Calculated properties

Sc2AlN3 (space group C2/m) was studied in r²SCAN, where its cell volume V equals 251.4 Å³, its number of atoms in the cell equals 24 and its volume per atom equals 10.47 Å³.

Within rVV10, 4H-SnS2 is found to have a cell volume V (6 atoms) of 142.0 Å³ and a volume per atom of 23.67 Å³.

Mn3Si (space group P63/mmc) was studied in PBE, where its cell volume V equals 91.68 Å³ and its number of formula units Z equals 2.

Within PBEsol, AlAg (space group P3m1) is found to have a cell volume V of 65.33 Å³ and a number of formula units Z of 2.